First-principles data

| crystal | symmetry | system | theory | remark | result |
|---|---|---|---|---|---|
| (011)-oriented C$_{8}$H$_{6}$Br$_{2}$CdN$_{4}$ surface | Cmcm, #63 | top layer 2 H, then 4 H | r2SCAN+rVV10 | - | surface energy σ 0.2 J/m^2 |
| P42/mnm TaO2(100) on P2/c ScTaO4(010) | - | - | r2SCAN+rVV10 | this method failed a lab check: work of separation | W$_{sep}$ 1.16 J/m^2 |